First-principles data

Q: What does r2SCAN+rVV10 give for non-crystalline Si0.62C0.38 (mass density 2.555 g cm⁻³) (remark: a learned potential made the glass; this method failed its lab check; its conductivities tend to be low)?
A: The κ_AF at 600 K is 1.09 W/(m·K).

Q: What does r2SCAN+rVV10 give for non-crystalline Ge33S18Te49 (remark: a learned potential made the glass; this method failed its lab check; its conductivities tend to be low)?
A: The κ_AF at 100 K is 0.123 W/(m·K), the κ_AF at 150 K is 0.128 W/(m·K), the κ_AF at 200 K is 0.131 W/(m·K), the κ_AF at 250 K is 0.132 W/(m·K), the κ_AF at 400 K is 0.133 W/(m·K) and the κ_AF at 500 K is 0.133 W/(m·K).

Task: estimate the HSE06 result for TiAgNiAl intermetallic (space group F-43m).
Answer: average DOS within approximately ±0.2 eV of the Fermi level 0.368 states/eV per atom and average Fermi velocity 4.787 10⁵ m/s

Q: What does r2SCAN+rVV10 give for NaIrCl4 (space group C2/m)?
A: The b-axis hole mass m_h,b is 1.9 m_e, the effective mass of holes at 5° to the c-axis is 2.5 m_e and the hole effective mass at 5 degrees from the direction perpendicular to the bc plane is 9.1 m_e.

Q: What does r2SCAN give for Hf3ZrO8 (space group P-1) (at 300 K)?
A: The phonon thermal conductivity is 9.5 W/(m·K), the lattice thermal conductivity κ_pure of isotopically pure material is 9.5 W/(m·K), the lattice contribution to the thermal conductivity with 100 nm grains is 6.2 W/(m·K), the lattice contribution to the thermal diffusivity is 3.5 mm²/s, the C_V/V is 2.70 MJ/(m³ K) and the heat-capacity-weighted anharmonic linewidth (% of frequency) is 1.5.

Task: estimate the rVV10 result for Cl substituting for S (site 1 of 2) in ZrS2 (space group P63mc) (1 in 16) (remark: doubtful).
Answer: cell spin magnetic moment 0.297 μ_B and max. atomic spin moment m_s 0.044 μ_B

Q: What does r2SCAN+rVV10 give for GeSbP (space group Pm)?
A: The mean net atomic charge of Ge from Bader analysis is 0.49 e, the mean net atomic charge of Sb from Bader analysis is 0.10 e and the mean net atomic charge of P from Bader analysis is -0.59 e.

Task: estimate the r2SCAN result for V5Mn4FeCu2 intermetallic (space group Pmma).
Answer: V/N 12.9 A^3/atom

Q: What does r2SCAN give for Y4Pd3Pt intermetallic (space group Pmm2)?
A: The reflectivity for light of wavelength 450 nm is 45 %, the reflectivity for light of wavelength 550 nm is 49 %, the reflectivity for light of wavelength 633 nm is 52 % and the reflectivity for light of wavelength 650 nm is 53 %.

Task: estimate the AMSET without the carriers' screening of phonons (r2SCAN's bands fitted to HSE06's, with spin-orbit coupling) result for FNZr (space group P21/c).
Answer: AMSET-calculated hole mobility μ_h at 600 K 7 cm²/Vs, p-type PF_max (AMSET, 600 K) 15.2 μW/(cm K²), thermoelectric power from AMSET for 10¹⁹ holes/cm³ at 600 K 525 uV/K, maximum p-type thermoelectric figure of merit at 600 K (assumed κ_L) 0.68, second-best-axis μ_p at 600 K computed with AMSET 10 cm²/Vs and inverse hole lifetime due to polar phonons in the impurity-free crystal at 600 K 256.4 per ps

Task: estimate the r2SCAN result for AgGa5Se4S4 (space group P-42m).
Answer: density-of-states mass of conduction electrons 0.22 m_e, N_c at 300 K 2.5e+18 cm⁻³, energy separation to the next conduction band 0.89 eV, m_h 0.94 m_e, density-of-states mass m_d* for holes 3.2 m_e and valence band effective density of states N_v at 300 K 1.4e+20 cm⁻³

Q: What does optB88-vdW give for the magnesium oxide MgO2 (space group Pa-3) (ε_biax = -1% in the (001) plane)?
A: The V/N is 9.7 A^3/atom.

Task: estimate the PBEsol on HSE06 bands + SOC result for positive charge carriers (holes) in hafnium oxide HfO2 (space group P42/nmc) (remark: The mobility isn't shown to be converged with the carriers' mesh of wavevectors; Its two meshes differ by a factor of 1.5 or more, so the mobility and what follows from it may be far off; At their thermal speed the carriers would travel less than 0.5 nm between collisions, so transport in bands, which the calculation assumes, doesn't hold).
Answer: μ_drift (300 K) 3.9 cm²/Vs, 300 K thermoelectric weighted mobility (μ_W) 46 cm²/Vs, diffusivity at 300 K 0.10 cm²/s, carrier momentum relaxation time τ_m at T = 300 K 4.4 fs, conductivity mass (300 K) 2.0 m_e and DOS effective mass including valley degeneracy at 300 K 5.1 m_e

Task: estimate the r2SCAN+rVV10 result for C6H10O2S (space group Pnma).
Answer: energy above the ground-state hull 211 meV atom⁻¹, cohesive energy (E_coh) 4.35 eV/atom and density 1.45 g/cc

Task: estimate the AM05 result for Fe2Pd3Ni3 intermetallic (space group Pm) (ε_biax = +1.5% in the (001) plane).
Answer: magnetization M 1.05 μB/atom

Task: estimate the HSE06 with spin-orbit coupling result for CdGa4SSb4 (space group R3m).
Answer: HSE06 single-axis weight of the spin polarisation at the bottom of the conduction band 50 %, CB-edge spin splitting Δ_c from HSE06 0.000 meV, E_g (HSE06+SOC) 0.35 eV, valence-band-edge spin splitting calculated with HSE06 0.000 meV, coefficient of the k-linear term in the valence-band-edge spin splitting calculated with HSE06 0.01 eV Å and linear spin-splitting coefficient at the conduction band minimum (HSE06) 0.09 eV Å